DFT results

tetragonal Al4Au3Ba2In in P-4m2, tetragonal / r2SCAN / mean Bader effective charge QB of Ba 1.24 e / mean Bader effective charge QB of Au -2.20 e / mean Bader effective charge QB of In -0.57 e / mean Bader effective charge QB of Al 1.17 e
orthorhombic InPt2Ti in Pmmn, orthorhombic / r2SCAN / mean Bader effective charge QB of Pt -1.11 e / mean Bader effective charge QB of Ti 1.55 e / mean Bader effective charge QB of In 0.66 e
monoclinic MgMnO6V2 in Cm, monoclinic / r2SCAN+U / mean Bader effective charge QB of Mg 1.76 e / mean Bader effective charge QB of Mn 1.55 e / mean Bader effective charge QB of V 2.13 e / mean Bader effective charge QB of O -1.26 e
monoclinic Ga4In2Sn3 in C2/m, monoclinic / r2SCAN / mean Bader effective charge QB of In 0.18 e / mean Bader effective charge QB of Ga -0.10 e / mean Bader effective charge QB of Sn 0.01 e
monoclinic Co3GeSn5 in C2/m, monoclinic / r2SCAN / mean Bader effective charge QB of Co -0.49 e / mean Bader effective charge QB of Sn 0.29 e / mean Bader effective charge QB of Ge 0.00 e
SrAs in P-6m2 / r2SCAN+rVV10 / mean Bader effective charge QB of Sr 1.40 e / mean Bader effective charge QB of As -1.40 e
monoclinic Ca8Ga2Ir in C2/m, monoclinic / r2SCAN / mean Bader effective charge QB of Ca 1.18 e / mean Bader effective charge QB of Ir -3.69 e / mean Bader effective charge QB of Ga -2.87 e
triclinic strontium orthotellurate (Sr3TeO6) in P-1, triclinic / r2SCAN / mean Bader effective charge QB of Sr 1.62 e / mean Bader effective charge QB of Te 3.39 e / mean Bader effective charge QB of O -1.38 e